r2SCAN+U gives AgMnO3 in Im-3 an ε$_2$^inter(0.5 eV) of 8.4, an ε$_2$^inter(0.75 eV) of 15, an ε$_2$^inter(1 eV) of 8.5, an ε$_2$^inter(1.25 eV) of 7.6, an ε$_2$^inter(1.5 eV) of 5.4 and an ε$_2$^inter(2 eV) of 5.5.
r2SCAN+rVV10 gives Zr2BrCl5 in Amm2 a ΔE$_f$ of -2.02 eV/atom.
r²SCAN gives SrCa3Te3S in Amm2, orthorhombic a volume of 31.3 Å^3/atom.
r²SCAN predicts that Hf$_3$N$_8$TaZr$_3$ in #166 has a magnitude of C$_Q$(Zr) of 5.87 MHz, a highest pure quadrupole resonance frequency of zirconium of 1.57 MHz, a zz component of the Ta electric-field-gradient tensor in its principal axis system of 2.50 ×10²¹ V/m², an EFG asymmetry parameter η at the Ta site of 0.00, a magnitude of C$_Q$(Ta) of 192 MHz and a highest pure quadrupole resonance frequency of tantalum of 41.1 MHz.
r2SCAN with HSE06 band edges gives a B monovacancy (V$_\text{B}$) in orthorhombic praseodymium borate an emission bandwidth at room temperature for electron capture by a center of charge -2 of 0.69 eV.
r²SCAN gives Ce$_3$NiPb$_2$Pt$_2$Sn in #38 a density of electronic states at ε$_F$ of 0.58 per eV per atom.
r2SCAN + SOC gives n-type carriers in monoclinic barium bismuthate in #12 (remark: The undoped crystal's own electrons and holes change the coefficient by 10 μV/K or more up to 10¹⁸ per cm³ at 300 K, up to 10¹⁹ at 600 K and up to 10²⁰ at 900 K, and the second set's often at heavier doping and lower temperature too. Those values hang on the gap, and on giving electrons and holes the same relaxation time. r2SCAN usually makes a gap too narrow. HSE06 gives these bands a gap of 0.59 eV) a thermopower at 900 K for a doping level of 1e+18 cm⁻³ of -61 uV/K, a thermopower at 900 K for a doping level of 1e+19 cm⁻³ of -89 uV/K, a thermopower at 900 K for a doping level of 1e+20 cm⁻³ of -166 uV/K and a thermopower at 900 K for a doping level of 1e+21 cm⁻³ of -70 uV/K.
r²SCAN gives CoO$_3$PScSr$_2$ in #129 (at 300 K) a median v$_g$ (heat carriers, lowest-κ direction) of 2.9 km s⁻¹ and a median relaxation time τ of the heat carriers in the most thermally resistive direction of 9.2 ps.
r2SCAN+U predicts that Ba$_4$Co$_4$La$_2$O$_{15}$Sr$_2$ in #9 has a ΔE$_f$ of -2.56 eV/atom.
GGA-PBEsol predicts that NbIrSi in F-43m (on the lattice of NbIrGe) has a calculated band gap E$_g$ of 0.45 eV.
r²SCAN gives NbRu$_3$Zr$_2$ in #65 a resistivity × MFP, worst axis of 17.9 ×10⁻¹⁶ Ω m².
r2SCAN with HSE06 band edges predicts that a vanadium dopant on a Li site in hexagonal lithium phosphide (site 4f at 1/3 2/3 0.58) has an E$_{ZPL}$ (electron capture, initial charge +2) of 0.92 eV, a Franck–Condon shift for electron capture at charge +2 of 0.41 eV, a mean phonon energy E$_{ph}$ for capture of an electron by the +2 charge state of 37 meV, a lower limit on the Huang–Rhys factor for electron capture by a center of charge +2 of 11.1, a classical electron capture barrier for charge state +2 of 0.16 eV and an emission maximum assuming radiative electron capture by a center of charge +2 of 0.51 eV.
r²SCAN gives Ta3Mo2 in R-3m a shear modulus of 78.4 GPa, a Young's modulus E of 211 GPa, a Poisson coefficient of 0.35, a crystallographic density D$_x$ of 14.4 g/cm³, a bulk modulus (K) of 231 GPa and a universal anisotropy index A^U of 0.47.
r2SCAN+U+rVV10 gives CrFO in #59 a crystallographic density D$_x$ of 4.50 g/cm³ and an energy above the convex hull of competing phases of 43 meV atom⁻¹.
r²SCAN predicts that an isolated Sn solute atom in Mn (manganese) in #213 (remark: it replaces Mn) has a ΔH$_{sol}$ (elemental solute reference) of -0.33 eV and a volume change ΔV of 6.3 Å³ per solute atom.
r2SCAN+rVV10 gives BaGa$_2$Te$_4$ in #66 (at 600 K) an a-axis lattice thermal conductivity of 1.3 W/m-K, a lattice thermal conductivity along the b axis of 0.76 W/m-K and a lattice part of the thermal conductivity along c of 0.63 W/m-K.
r²SCAN predicts that Pd$_2$Sn$_3$ in #194 has a shortest Pd–Sn bond length of 2.70 Å.
r²SCAN predicts that Au$_8$GaMg$_2$ in #71 has an ε$_2$^inter(0.5 eV) of 84, an ε$_2$^inter(0.75 eV) of 48, an ε$_2$^inter(1 eV) of 39, an ε$_2$^inter(1.25 eV) of 37, an ε$_2$^inter(1.5 eV) of 24 and an ε$_2$^inter(2 eV) of 13.
r²SCAN gives Ag$_4$Ca$_4$Sr$_3$ in #71 a Re ε$_r$ at 633 nm wavelength of -10 and an optical dielectric constant (imaginary part, 633 nm) of 5.7.
r2SCAN+U predicts that CoO$_4$Zn$_2$ in #91 has a zz component of the Co electric-field-gradient tensor in its principal axis system of -15.5 ×10²¹ V/m², an EFG asymmetry parameter η at the Co site of 0.28, a magnitude of C$_Q$(Co) of 158 MHz and a highest pure quadrupole resonance frequency of cobalt of 33.5 MHz.
r²SCAN gives Au$_7$GaSr$_2$ in #115 a zz component of the Sr electric-field-gradient tensor in its principal axis system of 4.10 ×10²¹ V/m², an EFG asymmetry parameter η at the Sr site of 0.27, a magnitude of C$_Q$(Sr) of 30.2 MHz, a highest pure quadrupole resonance frequency of strontium of 5.01 MHz, a zz component of the Ga electric-field-gradient tensor in its principal axis system of -3.32 ×10²¹ V/m² and an EFG asymmetry parameter η at the Ga site of 0.00.
GGA-PBEsol predicts that AuI$_2$Rb in #194 has a m$_e$* of 0.55 m_e.
r²SCAN gives FeHf$_2$N in #194 (on the lattice of Hf2GaN) a calculated band gap E$_g$ of 0.00 eV.
HSE06 gives a two-dimensional crystal of At$_2$Sn (two layers, parallel, At over Sn) an ionization potential of 5.72 eV.
r²SCAN predicts that Ga$_4$Pt$_3$Sr$_2$Zn in #115 has a crystallographic density D$_x$ of 9.23 g/cm³.
r2SCAN+rVV10 predicts that Li2Nb4O11 in C2/m has a ΔE$_{hull}$ of 111 meV atom⁻¹, an E$_{coh}$ of 6.40 eV/atom and a crystallographic density D$_x$ of 4.19 g/cm³.
HSE12 gives the (010) surface of TaNbN in P21/m (9.3 Å film) (remark: doubtful: it includes the strain energy of another functional's geometry) an E$_{surf}$ of 2.94 J m⁻².
r2SCAN+rVV10 predicts that Sn2TeS3 in C2/m has a volume of 25.7 Å^3/atom.
r2SCAN shifted to the HSE06 gap predicts that AcCuLaO$_4$ in #107 has a photon energy hν at the 1 per micron onset of direct absorption of 3.38 eV, a calculated E$_{onset}$ − E$_g$ of 0.38 eV, a photon energy hν at the 10 per micron onset of direct absorption of 3.51 eV, an α$_{dir}$(589 nm) of 0.00 per μm and a photovoltaic efficiency limit of a 0.5 μm film from direct optical transitions of 1.6 %.
GGA-PBEsol predicts that FeMo$_6$Nb$_8$Ni in #69 (at 9 GPa) has a volume of 15.2 Å^3/atom.
r²SCAN gives AlF$_6$K$_2$ in #164 a magnetic moment of 0.11 μB per atom.
r2SCAN with HSE06 band edges gives a F dopant on a Se site (F$_\text{Se}$) in Cu$_2$MgSe$_3$SiTe in #8 (site 2a at 0.89 0 0.74, in the growth that favours it most) a formation energy for E$_F$ in the middle of the band gap of 2.12 eV.